Calculated properties

Mn-Ag compound Mn3Ag2 (space group I4/mmm) by optB86b-vdW (remark: doubtful) → heat of formation 0.21 eV atom⁻¹
Rh-Pt compound Rh7Pt (space group Fm-3m), (110) slab by DFT-r2SCAN → WF 4.75 eV
Tl2Ge2O7 (space group P2_1/c) by DFT-r2SCAN → m*_e along the lightest axis 0.20 m_0, maximum directional electron effective mass 0.22 m_0, splitting between the lowest and next conduction bands at the conduction band minimum 2.45 eV, smallest vertical gap to the next band up among states near the conduction band edge 2.18 eV, absolute CBM offset between spin channels 0.00 eV, effective hole mass m_h* along the direction of smallest mass 1.57 m_0
Cr-Co-Ir-Al compound CrCoIrAl (space group F-43m) by DFT-r2SCAN → slope of ln(magnetic moment) vs. ln(volume) 0.54, incompressibility K 226 GPa